Computed values

CaS (P6_3/mmc) / MACE-MPA-0 (machine-learned potential) / unit-cell volume (Z = 2) 94.95 Å³
Au2CdI4 (I-42m) / PET-OMat-S (machine-learned potential) / unit-cell volume (14 atoms) 547.4 Å³